Compound & Space group & System & Theory & Remark & Result \\
\hline
In₆PN₄Sb & P3m1 & - & PET-MAD-S 1.6 (machine-learned potential) & - & single-crystal elastic constant C11 117.8 GPa; single-crystal elastic constant C12 66.86 GPa; single-crystal elastic constant C13 29.98 GPa; single-crystal elastic constant C33 70.22 GPa; single-crystal elastic constant C44 0.06 GPa \\
magnesium molybdate & I4₁/a & - & DFT (PBEsol) & - & single-crystal elastic constant C11 174.9 GPa; single-crystal elastic constant C12 72.69 GPa; single-crystal elastic constant C13 78.82 GPa; single-crystal elastic constant C33 130.2 GPa; single-crystal elastic constant C44 13.49 GPa \\
Zr₃Sn & P6₃/mmc & - & hybrid DFT (HSE06) & doubtful: the cell is unstable against strain in DFT & single-crystal elastic constant C11 37.26 GPa; single-crystal elastic constant C12 226.1 GPa; single-crystal elastic constant C13 68.53 GPa; single-crystal elastic constant C33 205.6 GPa; single-crystal elastic constant C44 39.12 GPa \\
InAgSe₂ & P4̄2₁m & lattice fixed to that of YAgSe₂ & DFT (PBEsol) & - & single-crystal elastic constant C11 65.36 GPa; single-crystal elastic constant C12 49.63 GPa; single-crystal elastic constant C13 42.38 GPa; single-crystal elastic constant C33 55.62 GPa; single-crystal elastic constant C44 -0.97 GPa \\
Li₆AgAuO₂ & P6̄m2 & - & DFT (PBEsol) & - & single-crystal elastic constant C11 36.24 GPa; single-crystal elastic constant C12 21.71 GPa; single-crystal elastic constant C13 -0.82 GPa; single-crystal elastic constant C33 119.8 GPa; single-crystal elastic constant C44 -4.84 GPa \\
Ti₂GeO & R3̄m & - & hybrid DFT (HSE06) & doubtful: the cell is unstable against strain in DFT & single-crystal elastic constant C11 235.9 GPa; single-crystal elastic constant C12 153.5 GPa; single-crystal elastic constant C13 117.5 GPa; single-crystal elastic constant C33 333.9 GPa; single-crystal elastic constant C44 -106.4 GPa \\
Mg₂PH & R3̄m & - & PET-OMat-S (machine-learned potential) & doubtful: it relaxed to a cell whose proportions differ from the given one's by over 8% & single-crystal elastic constant C11 109.4 GPa; single-crystal elastic constant C12 61.81 GPa; single-crystal elastic constant C13 35.46 GPa; single-crystal elastic constant C33 34.89 GPa; single-crystal elastic constant C44 45.40 GPa \\
Ba₂IrZnN & P4/mmm & - & PET-OMAD-S (machine-learned potential) & - & single-crystal elastic constant C11 98.62 GPa; single-crystal elastic constant C12 14.96 GPa; single-crystal elastic constant C13 27.26 GPa; single-crystal elastic constant C33 279.8 GPa; single-crystal elastic constant C44 13.44 GPa \\
Au₂RuBr₆ & R3̄ & - & rVV10 & doubtful: the cell is unstable against strain in DFT & single-crystal elastic constant C11 29.29 GPa; single-crystal elastic constant C12 65.16 GPa; single-crystal elastic constant C13 16.71 GPa; single-crystal elastic constant C33 28.72 GPa; single-crystal elastic constant C44 -7.66 GPa \\
Mg2LaAgF8 & I4/mmm & - & PET-MAD-S 1.6 (machine-learned potential) & doubtful: the cell is unstable against strain in DFT & single-crystal elastic constant C11 164.7 GPa; single-crystal elastic constant C12 21.73 GPa; single-crystal elastic constant C13 60.26 GPa; single-crystal elastic constant C33 243.2 GPa; single-crystal elastic constant C44 -79.61 GPa \\
Mg₂Nb₂Sc & I4/mmm & - & DFT (r2SCAN) & - & single-crystal elastic constant C11 149.6 GPa; single-crystal elastic constant C12 29.95 GPa; single-crystal elastic constant C13 57.57 GPa; single-crystal elastic constant C33 136.6 GPa; single-crystal elastic constant C44 47.87 GPa \\
YHf₂NbO₈ & I4̄ & - & MACE-MPA-0 (machine-learned potential) & doubtful: the cell is unstable against strain in DFT & single-crystal elastic constant C11 321.9 GPa; single-crystal elastic constant C12 108.8 GPa; single-crystal elastic constant C13 90.85 GPa; single-crystal elastic constant C33 275.6 GPa; single-crystal elastic constant C44 25.36 GPa \\
Ba(IO₃)₂·H₂O & C2/c & - & RPBE & from a calculation that gave no moduli & single-crystal elastic constant C11 6.4 GPa; single-crystal elastic constant C12 3.7 GPa; single-crystal elastic constant C13 7.7 GPa; single-crystal elastic constant C33 50.5 GPa; single-crystal elastic constant C44 14.3 GPa; single-crystal elastic constant C66 -2.9 GPa \\
Ag2HgSiO4 & I-4 & - & MACE-MPA-0 (machine-learned potential) & - & single-crystal elastic constant C11 101.9 GPa; single-crystal elastic constant C12 113.5 GPa; single-crystal elastic constant C13 58.49 GPa; single-crystal elastic constant C33 98.69 GPa; single-crystal elastic constant C44 -7.51 GPa \\
NbRh₂Al & Fm3̄m & - & PET-OMAD-S (machine-learned potential) & doubtful: the cell is unstable against strain in DFT & single-crystal elastic constant C11 116.0 GPa; single-crystal elastic constant C12 256.9 GPa; single-crystal elastic constant C44 60.46 GPa \\